Calculations on TiVAl2 (space group I4/mmm, #139) with PBEsol yield a cell volume V of 118.3 Å³, a number of atoms in the cell of 8 and a volume per atom of 14.79 Å³.

Calculations on Pt2B (space group Cmcm, #63) with r2SCAN+rVV10 yield a volume of the conventional unit cell of 151.3 Å³ and a number of atoms in the cell of 12.

With PBE, we obtain for TaMo3As4 (space group P-6m2, #187) a cell volume (8 atoms) of 133.4 Å³ and a volume per atom of 16.68 Å³.

With N12, we obtain for RbKNaTaSe4 (space group I-4, #82) a unit cell volume of 549.9 Å³, a number of atoms in the cell of 16 and a volume per atom of 34.37 Å³.

With PBEsol, we obtain for InSbTe4 (space group Cmmm, #65) a cell volume V of 417.4 Å³ and a number of atoms in the cell of 12.

With PBE+U, we obtain for FeTl2V2O8 (space group P4bm) a unit-cell volume of 467.5 Å³ and a number of atoms in the cell of 26.

Calculations on L21 MnFe2Al with PET-OMat-S (machine-learned potential) (remark: not the ground state) yield a cell volume (Z = 4) of 183.5 Å³ and a volume per atom of 11.47 Å³.

With r2SCAN+rVV10, we obtain for Pa2Os (space group I4/mcm, #140) a unit cell volume of 260.9 Å³ and a number of formula units Z of 4.

With rev-vdW-DF2, we obtain for Ti2Mo2Se7Te (space group Pm) a volume of the conventional unit cell of 256.2 Å³, a number of atoms in the cell of 12 and a volume per atom of 21.35 Å³.

With r²SCAN, we obtain for ErRu2Si2 (space group I4/mmm) a volume of the unit cell of 162.9 Å³ and a number of atoms in the cell of 10.

With PBEsol, we obtain for CsYHgF6 (space group P312, #149) a volume of the unit cell (Z = 1) of 199.3 Å³.

With PBEsol, we obtain for ZnTe (space group P6_222, #180) a volume of the unit cell of 150.9 Å³, a number of formula units Z of 3 and a volume per atom of 25.15 Å³.